First-principles data

orthorhombic RbSm2Ag3Se5 in #63 by r2SCAN+rVV10 → rms displacement at 298 K (Sm, a) 0.094 Å, rms displacement at 298 K (Sm, b) 0.107 Å, rms displacement at 298 K (Sm, c) 0.092 Å, rms displacement at 298 K (Se, a) 0.103 Å, rms displacement at 298 K (Se, b) 0.103 Å, rms displacement at 298 K (Se, c) 0.101 Å
tetragonal AgZnAsO4 in #82 by DFT-r2SCAN → rms displacement at 298 K (Ag, c) 0.259 Å, rms displacement at 298 K (Ag, perpendicular to c) 0.139 Å, rms displacement at 298 K (Zn, c) 0.142 Å, rms displacement at 298 K (Zn, perpendicular to c) 0.134 Å, rms displacement at 298 K (As, c) 0.135 Å, rms displacement at 298 K (As, perpendicular to c) 0.099 Å
BiOF in Pnma by r2SCAN+rVV10 → rms displacement at 298 K (Bi, a) 0.082 Å, rms displacement at 298 K (Bi, b) 0.085 Å, rms displacement at 298 K (Bi, c) 0.082 Å, rms displacement at 298 K (O, a) 0.090 Å, rms displacement at 298 K (O, b) 0.085 Å, rms displacement at 298 K (O, c) 0.099 Å
rhombohedral CaSnF6 in #148 by DFT-r2SCAN → rms displacement at 298 K (Ca, c) 0.118 Å, rms displacement at 298 K (Ca, perpendicular to c) 0.126 Å, rms displacement at 298 K (Sn, c) 0.111 Å, rms displacement at 298 K (Sn, perpendicular to c) 0.118 Å, rms displacement at 298 K (F, c) 0.176 Å, rms displacement at 298 K (F, perpendicular to c) 0.170 Å
orthorhombic C6H8MnO4S2 in #18 by r2SCAN+rVV10 → rms displacement at 298 K (C, a) 0.156 Å, rms displacement at 298 K (C, b) 0.125 Å, rms displacement at 298 K (C, c) 0.124 Å, rms displacement at 298 K (O, a) 0.166 Å, rms displacement at 298 K (O, b) 0.126 Å, rms displacement at 298 K (O, c) 0.144 Å
Y4AgBiS8 in R3m by r2SCAN+rVV10 → rms displacement at 298 K (S, c) 0.110 Å, rms displacement at 298 K (S, perpendicular to c) 0.109 Å
trigonal FeSn2(CN)6 in #147 by r2SCAN+rVV10 → rms displacement at 298 K (N, c) 0.152 Å, rms displacement at 298 K (N, perpendicular to c) 0.141 Å
rhombohedral La6WO12 in #148 by DFT-r2SCAN → rms displacement at 298 K (La, c) 0.071 Å, rms displacement at 298 K (La, perpendicular to c) 0.073 Å, rms displacement at 298 K (W, c) 0.061 Å, rms displacement at 298 K (W, perpendicular to c) 0.061 Å, rms displacement at 298 K (O, c) 0.087 Å, rms displacement at 298 K (O, perpendicular to c) 0.089 Å
monoclinic Cs2Mn(SO4)2·6H2O in #14 by r2SCAN+U → rms displacement at 298 K (H, a) 0.194 Å, rms displacement at 298 K (H, b) 0.200 Å, rms displacement at 298 K (H, c) 0.191 Å, rms displacement at 298 K (S, a) 0.141 Å, rms displacement at 298 K (S, b) 0.138 Å, rms displacement at 298 K (S, c) 0.130 Å
tetragonal platinous sulfide (PtS) in #84 by DFT-r2SCAN → rms displacement at 298 K (Pt, c) 0.063 Å, rms displacement at 298 K (Pt, perpendicular to c) 0.065 Å, rms displacement at 298 K (S, c) 0.063 Å, rms displacement at 298 K (S, perpendicular to c) 0.066 Å
monoclinic iridium diphosphide (IrP2) in #14 by DFT-r2SCAN → rms displacement at 298 K (Ir, a) 0.045 Å, rms displacement at 298 K (Ir, b) 0.044 Å, rms displacement at 298 K (Ir, c) 0.044 Å, rms displacement at 298 K (P, a) 0.055 Å, rms displacement at 298 K (P, b) 0.053 Å, rms displacement at 298 K (P, c) 0.054 Å
monoclinic RbZn(HSeO3)2Br in #13 by DFT-r2SCAN → rms displacement at 298 K (H, a) 0.171 Å, rms displacement at 298 K (H, b) 0.191 Å, rms displacement at 298 K (H, c) 0.189 Å, rms displacement at 298 K (Se, a) 0.128 Å, rms displacement at 298 K (Se, b) 0.130 Å, rms displacement at 298 K (Se, c) 0.099 Å
rhombohedral MnGe(BO3)2 in #148 by r2SCAN+U → rms displacement at 298 K (O, c) 0.081 Å, rms displacement at 298 K (O, perpendicular to c) 0.064 Å
trigonal AgZnGaF6 in #163 by DFT-r2SCAN → rms displacement at 298 K (Ag, c) 0.115 Å, rms displacement at 298 K (Ag, perpendicular to c) 0.137 Å, rms displacement at 298 K (Zn, c) 0.150 Å, rms displacement at 298 K (Zn, perpendicular to c) 0.104 Å, rms displacement at 298 K (Ga, c) 0.130 Å, rms displacement at 298 K (Ga, perpendicular to c) 0.100 Å
monoclinic Ca2ZnAsN in #11 by DFT-r2SCAN → rms displacement at 298 K (As, a) 0.090 Å, rms displacement at 298 K (As, b) 0.077 Å, rms displacement at 298 K (As, c) 0.107 Å, rms displacement at 298 K (N, a) 0.080 Å, rms displacement at 298 K (N, b) 0.091 Å, rms displacement at 298 K (N, c) 0.099 Å
Mo2CoB2 in Immm by DFT-r2SCAN → rms displacement at 298 K (B, a) 0.059 Å, rms displacement at 298 K (B, b) 0.066 Å, rms displacement at 298 K (B, c) 0.068 Å
chalcopyrite cadmium tin diarsenide by r2SCAN+rVV10 → rms displacement at 298 K (Cd, c) 0.137 Å, rms displacement at 298 K (Cd, perpendicular to c) 0.135 Å, rms displacement at 298 K (Sn, c) 0.103 Å, rms displacement at 298 K (Sn, perpendicular to c) 0.108 Å, rms displacement at 298 K (As, c) 0.112 Å, rms displacement at 298 K (As, perpendicular to c) 0.109 Å
orthorhombic Hf2ZrN in #65 by DFT-r2SCAN → rms displacement at 298 K (Hf, a) 0.060 Å, rms displacement at 298 K (Hf, b) 0.060 Å, rms displacement at 298 K (Hf, c) 0.059 Å, rms displacement at 298 K (Zr, a) 0.062 Å, rms displacement at 298 K (Zr, b) 0.077 Å, rms displacement at 298 K (Zr, c) 0.062 Å
Na2Ta4O11 in R-3c by DFT-r2SCAN → rms displacement at 298 K (Na, c) 0.152 Å, rms displacement at 298 K (Na, perpendicular to c) 0.133 Å, rms displacement at 298 K (Ta, c) 0.060 Å, rms displacement at 298 K (Ta, perpendicular to c) 0.067 Å, rms displacement at 298 K (O, c) 0.081 Å, rms displacement at 298 K (O, perpendicular to c) 0.085 Å
tetragonal ZrTiAs in #139 by DFT-r2SCAN → rms displacement at 298 K (Zr, c) 0.060 Å, rms displacement at 298 K (Zr, perpendicular to c) 0.063 Å, rms displacement at 298 K (Ti, c) 0.060 Å, rms displacement at 298 K (Ti, perpendicular to c) 0.072 Å, rms displacement at 298 K (As, c) 0.062 Å, rms displacement at 298 K (As, perpendicular to c) 0.062 Å
tetragonal Ba3GeS5 in #140 by r2SCAN+rVV10 → rms displacement at 298 K (Ba, c) 0.116 Å, rms displacement at 298 K (Ba, perpendicular to c) 0.106 Å, rms displacement at 298 K (Ge, c) 0.079 Å, rms displacement at 298 K (Ge, perpendicular to c) 0.095 Å, rms displacement at 298 K (S, c) 0.117 Å, rms displacement at 298 K (S, perpendicular to c) 0.128 Å
EuSbO4 in P21/c by DFT-r2SCAN → rms displacement at 298 K (Eu, a) 0.077 Å, rms displacement at 298 K (Eu, b) 0.062 Å, rms displacement at 298 K (Eu, c) 0.060 Å, rms displacement at 298 K (Sb, a) 0.056 Å, rms displacement at 298 K (Sb, b) 0.054 Å, rms displacement at 298 K (Sb, c) 0.052 Å
CuGaS2 in Pmn21 by DFT-r2SCAN → rms displacement at 298 K (S, a) 0.095 Å, rms displacement at 298 K (S, b) 0.090 Å, rms displacement at 298 K (S, c) 0.092 Å
tetragonal Mn6FeCo in #123 by DFT-r2SCAN → rms displacement at 298 K (Mn, c) 0.078 Å, rms displacement at 298 K (Mn, perpendicular to c) 0.070 Å, rms displacement at 298 K (Fe, c) 0.070 Å, rms displacement at 298 K (Fe, perpendicular to c) 0.066 Å, rms displacement at 298 K (Co, c) 0.072 Å, rms displacement at 298 K (Co, perpendicular to c) 0.064 Å
orthorhombic PtGeSe in #29 by DFT-r2SCAN → rms displacement at 298 K (Pt, a) 0.058 Å, rms displacement at 298 K (Pt, b) 0.058 Å, rms displacement at 298 K (Pt, c) 0.058 Å, rms displacement at 298 K (Ge, a) 0.065 Å, rms displacement at 298 K (Ge, b) 0.066 Å, rms displacement at 298 K (Ge, c) 0.066 Å
monoclinic C8H10Mn3N8O10 in #14 by r2SCAN+rVV10 → rms displacement at 298 K (H, a) 0.221 Å, rms displacement at 298 K (H, b) 0.209 Å, rms displacement at 298 K (H, c) 0.211 Å
Ag6SnTe4 in Fmm2 by r2SCAN+rVV10 → rms displacement at 298 K (Ag, a) 0.169 Å, rms displacement at 298 K (Ag, b) 0.190 Å, rms displacement at 298 K (Ag, c) 0.165 Å, rms displacement at 298 K (Sn, a) 0.173 Å, rms displacement at 298 K (Sn, b) 0.131 Å, rms displacement at 298 K (Sn, c) 0.184 Å
Y7ScO12 in C2/c by DFT-r2SCAN → rms displacement at 298 K (O, a) 0.074 Å, rms displacement at 298 K (O, b) 0.074 Å, rms displacement at 298 K (O, c) 0.074 Å
trigonal Mg4Sb2O9 in #165 by DFT-r2SCAN → rms displacement at 298 K (Mg, c) 0.072 Å, rms displacement at 298 K (Mg, perpendicular to c) 0.068 Å, rms displacement at 298 K (Sb, c) 0.051 Å, rms displacement at 298 K (Sb, perpendicular to c) 0.053 Å, rms displacement at 298 K (O, c) 0.071 Å, rms displacement at 298 K (O, perpendicular to c) 0.068 Å
tetragonal BaCuAsS4 in #82 by r2SCAN+rVV10 → rms displacement at 298 K (S, c) 0.180 Å, rms displacement at 298 K (S, perpendicular to c) 0.130 Å
triclinic Y2CuGe4O12 in #2 by DFT-r2SCAN → rms displacement at 298 K (Y, a) 0.087 Å, rms displacement at 298 K (Y, b) 0.071 Å, rms displacement at 298 K (Y, c) 0.083 Å, rms displacement at 298 K (Cu, a) 0.094 Å, rms displacement at 298 K (Cu, b) 0.109 Å, rms displacement at 298 K (Cu, c) 0.090 Å
orthorhombic Rb2MnO3 in #63 by r2SCAN+U → rms displacement at 298 K (Rb, a) 0.124 Å, rms displacement at 298 K (Rb, b) 0.119 Å, rms displacement at 298 K (Rb, c) 0.133 Å, rms displacement at 298 K (Mn, a) 0.086 Å, rms displacement at 298 K (Mn, b) 0.082 Å, rms displacement at 298 K (Mn, c) 0.070 Å